DFT results

ScNi5 in P6_3mc was studied in r2SCAN, where its shear elastic modulus equals 73 GPa and its E-modulus equals 192 GPa.
La2Te(001) surface in I4/mmm (La termination above Te) was studied in r2SCAN+rVV10, where its surface relaxation Δz of the outer La atoms (relative to the slab center, outward positive) equals -0.33 angstrom.
a CdI2/GaS heterobilayer was studied in r2SCAN+rVV10 with HSE06 band edges (remark: this method failed a lab check: barrier for holes), where its VBM of GaS relative to CdI2 equals -0.155 eV.
Within r2SCAN, FeCo2Pt6 in Fmmm is found to have a modulus of the Fe atomic spin moment with SO coupling of 3.42 μ_B, a modulus of the Co atomic spin moment with SO coupling of 2.19 μ_B, a modulus of the Pt atomic spin moment with SO coupling of 0.28 μ_B and a total spin moment M_spin with spin–orbit coupling (SOC) of 9.08 μB per formula unit.
CaCdO2 in P4/nmm was studied in SOGGA, where its volume per atom equals 13.2 Å³/atom.
MoPt2Au in P4/mmm was studied in r2SCAN, where its orbital-resolved DOS at EF for Mo 4d (eV⁻¹ per Mo atom) equals 1.04, its orbital-resolved DOS at EF for Pt 5d (eV⁻¹ per Pt atom) equals 0.50 and its orbital-resolved DOS at EF for Au 5d (eV⁻¹ per Au atom) equals 0.20.
TiTa2Nb5 in I4/mmm was studied in PET-OMat-S (machine-learned potential), where its frequency of the lowest Γ-point optical mode (negative values denote imaginary frequencies) equals 86.11 cm^-1.
P-3m1 AgScSe2(10-10) grown on P4_12_12 TeO2(110), coincidence cell 3 was studied in r2SCAN+rVV10 with HSE06 band edges, where its VBM of AgScSe2 relative to TeO2 equals 2.26 eV and its CBM of AgScSe2 relative to TeO2 equals -0.515 eV.
Within PBEsol+DMFT, Fe2RuRhPt2 in P4mm (SL with (m, n) = (2, 2)) is found to have a largest lasting magnetic moment of any d shell in the paramagnetic regime of 2.271 μ_B and a largest equal-time local magnetic moment of any d shell of 2.660 μ_B.
Within r2SCAN, the (211) surface of Y3ZrO in Pm-3m is found to have an electron work function of 3.24 eV.
Within r2SCAN+rVV10 with HSE06 band edges, a Se-on-Cd antisite (Se_Cd) in Cd2SeS in P3m1 (Wyckoff site 1b, x = 1/3, y = 2/3, z = 0.48) (remark: further charges may be stable) is found to have an emission linewidth at 300 K for electron capture by the +1 charge state of 0.40 eV.
Within r2SCAN, AlH2P3O10 in P21/c is found to have a number of electrons in occupied 2p states per O atom of 5.0 and a centre of gravity of the occupied O 2p states with respect to the top of the valence band of -2.95 eV.
NaReF6 in P4_2/mcm was studied in r2SCAN, where its computed band gap equals 0.42 eV.
Rb2ReF6 in P-3m1 was studied in HSE06, where its computed band gap equals 4.13 eV.
Within PBEsol, In4NAsBi2 in P3m1 is found to have a formation energy of 0.24 eV per atom.
K2SbO3F in I4mm was studied in PBEsol, where its formation energy equals -1.87 eV per atom.
Within r2SCAN, LaMgCoGe2 in I-4m2 is found to have a ρλ figure of merit along the worst transport axis of 52.8 ×10⁻¹⁶ Ω m².
Sc2Pt2Bi in P4/mbm was studied in r2SCAN, where its total DOS at the Fermi energy calculated with SOC equals 0.47 per eV per atom.
Ti3Zn in I4/mmm was studied in r2SCAN, where its wavelength of the reflectance dip equals 460 nm and its minimum reflectance of the dip equals 53 %.
Ti12Al3Si in Pmmm was studied in r2SCAN, where its nearest-neighbour Ti–Ti distance equals 2.51 angstrom, its first-neighbor distance r(Ti–Si) equals 2.79 angstrom and its first-neighbor distance r(Ti–Al) equals 2.83 angstrom.
Li6LaAs3 in R3m was studied in HSE06, where its computed band gap equals 1.62 eV.
Within r2SCAN, VNi9In2 in P4/mmm is found to have a L* value of 86, a CIELAB red-green coordinate a* of -2, a CIELAB yellow-blue coordinate b* of 4 and a CIE 1976 a,b chroma of 5.
Y4Ru7Ge6 in Im-3m was studied in r2SCAN, where its bulk modulus B equals 153 GPa.
CaHfSi2O7 in C2 was studied in HSE06, where its electronic dielectric constant equals 2.99, its refraction index equals 1.73, its birefringence magnitude equals 0.040, its below-gap reflectance equals 0.071 and its optical polarizability equals 12.9 Å³ per formula unit.